First-principles data

We ran dielectric-dependent PBE0 on a film of B0.7Sc0.3O1.5 on AlGaAs2 (remark: a learned potential made the glass; this method failed its lab check) and found that its computed band gap of the dielectric is 8.234 eV.